Simulation summary

[r2SCAN] erbium oxide hydroxide (P21/m) (remark: 4f levels left out): E_above_hull = 0.0 meV per atom, crystallographic density Dx = 7.85 g/cm3
[r2SCAN] Ti3SnO8 (P2): low-frequency dielectric constant = 44.2
[r2SCAN] TiCoAl (P-62m): minimum cobalt–aluminum bond distance d_min = 2.39 angstrom, minimum titanium–cobalt bond distance d_min = 2.59 angstrom
[PBEsol] Ca2LaNbO6 (C2/m): hole effective mass (harmonic mean over directions) = 2.147 mₑ, G_VRH = 50.62 GPa, Hill Young's modulus EH = 135.1 GPa, VRH Poisson's ratio = 0.335, isotropic aggregate VP = 6.500 km s⁻¹
[r2SCAN + spin-orbit coupling] C3H6N2O2S (P21/c): r2SCAN gap with SOC = 4.28 eV
[r2SCAN+U shifted to the HSE06 gap] Pb2NiPuO8 (Cmmm): n (E ∥ a, λ = 589 nm) = 2.35, refractive index for 589 nm light polarised parallel to the b-axis = 2.26, refractive index along the c axis at 589 nm = 2.56
[r2SCAN] Fe3Ga3Si2 (P-1), (10-1) surface, slab: large: adsorption energy E_ads of N at the r2SCAN level = -0.20 eV, adsorption energy E_ads of O at the r2SCAN level = -0.79 eV, E_ads(N) − E_ads(O) (r2SCAN) = 0.592 eV
[r2SCAN+rVV10] AgZr4Se8 (R-3m): ΔEf = -1.38 eV/atom
[r2SCAN0] Ba24Sr11ScO36 (Pmm2): crystallographic density Dx = 5.80 g/cm3, decomposition energy (negative if stable) = 44 meV per atom
[r2SCAN + spin-orbit coupling] ordered Hg0.25Zn0.75Se (Pmn21): undoped Seebeck coefficient at 600 K in the density-of-states scattering model = -895 uV/K, undoped Seebeck coefficient at 900 K in the density-of-states scattering model = -593 uV/K
[r2SCAN+rVV10] Sc2GeSb2S8 (20-1) surface (C2/m): specific surface energy = 0.25 J/m^2
[r2SCAN+rVV10 shifted to the HSE06 gap] In3AsSe3 (Pmn21): theoretical excess of the optical onset over the energy gap = 0.45 eV, optical absorption edge at 10 μm⁻¹ (direct transitions only) = 2.69 eV, α_dir(589 nm) = 5.5 per μm, ideal PCE at 0.5 μm absorber thickness (direct transitions only) = 22.7 %
[r2SCAN] LaCuZnP2 (P3m1), (10-12) surface, ending in P over LaCu: electron work function = 3.54 eV
[r2SCAN] NiAu2 (110) surface (I4/mmm), 8.0 Å slab (remark: doubtful: it includes the strain energy of another functional's geometry): specific surface energy = 1.38 J/m^2
[r2SCAN] Li2ScIO6 (R3): average net Bader charge per Li atom = 0.90 e, average net Bader charge per Sc atom = 2.16 e, average net Bader charge per I atom = 3.73 e, average net Bader charge per O atom = -1.28 e
[r2SCAN] TlCoZrS3 (P21/m): average spin moment per Co atom including induced moments = 1.8 μB